Simulation summary

1. SrFeBi₂O₆ [R3, no. 146], +3% [0001] uniaxial strain: MS1 maximum spin magnetic moment on a single atom 4.047 μ_B